Calculated properties

r2SCAN+rVV10 run on Fm-3m Ag(100) on I4/mmm Ca4As2O(001) finished: smallest cross-interface atomic separation = 2.77 Å, interface dipole potential = 1.81 eV